{"formula": "hexagonal intermetallic Nd₂Tl", "sg": "P6₃/mmc, No. 194", "xc": "GGA-PBE", "unit cell volume (Z = 2) [Å³]": 188.5}